DFT results

We ran PBEsol on CdHg2In3Sb3O3 [Cm] and found that its Hill-averaged shear modulus G<sub>H</sub> is 9.29 GPa, its E<sub>VRH</sub> is 24.73 GPa, its polycrystalline Poisson's ratio ν (Hill average) is 0.331, its v<sub>L</sub> (polycrystal) is 2.501 km/s and its aggregate shear-wave velocity V<sub>S</sub> is 1.258 km/s.

When SrCaPt2Ge6 [Amm2] is calculated with PET-OMat-S (machine-learned potential), the Hill-averaged shear modulus G<sub>H</sub> is 27.22 GPa, the E<sub>VRH</sub> is 73.10 GPa, the polycrystalline Poisson's ratio ν (Hill average) is 0.343, the v<sub>L</sub> (polycrystal) is 3.864 km/s, the aggregate shear-wave velocity V<sub>S</sub> is 1.890 km/s and the elastic Debye temperature θ<sub>D</sub> is 229.9 K.

When tetragonal Al<sub>2</sub>CoMoNi<sub>2</sub> [I4/mmm, #139] is calculated with SevenNet-l3i5 (machine-learned potential), the Hill-averaged shear modulus G<sub>H</sub> is 64.82 GPa, the E<sub>VRH</sub> is 172.8 GPa, the ω<sub>max</sub>(Γ) of the simulation cell is 408.7 cm-1, the mixing enthalpy with respect to P4/mmm MoNi<sub>3</sub>Al<sub>2</sub> and P4/mmm MoCo<sub>3</sub>Al<sub>2</sub> is 9.405 meV/atom, the polycrystalline Poisson's ratio ν (Hill average) is 0.333 and the v<sub>L</sub> (polycrystal) is 5.980 km/s.

We ran optB86b-vdW on α-oxygen [C2/m, #12] (starting from the C2/m structure) and found that its Hill-averaged shear modulus G<sub>H</sub> is 2.39 GPa, its E<sub>VRH</sub> is 6.31 GPa, its maximum site-projected spin moment is 0.812 μB and its polycrystalline Poisson's ratio ν (Hill average) is 0.322.